Simulation summary

MoPt3 (P63/mmc, No. 194) | PBEsol+DMFT | Sommerfeld coefficient: 8.120 mJ/(mol K²)
zinc-blende BeTe | r2SCAN+rVV10, quasi-harmonic to first order, at constant pressure, with the electrons' part, if any | constant-pressure heat capacity Cp at 300 K computed with the r2SCAN functional: 41.8 J/(mol K)
Hf2TiSe3Te3 (P3m1), at 1 GPa | PBEsol+DMFT | Sommerfeld coefficient: 5.445 mJ/(mol K²)
Pu2C2Br (C2/c, No. 15) | r2SCAN | E_hull: 0.0 meV per atom | crystal binding energy relative to isolated atoms: 5.47 eV atom⁻¹ | density of states at the Fermi energy: 0.78 per eV per atom | band value of the electronic specific heat coefficient: 9.20 mJ/(mol K²) | density ρ: 10.26 g/cm3 | formation enthalpy with spin-orbit coupling: -0.847 eV atom⁻¹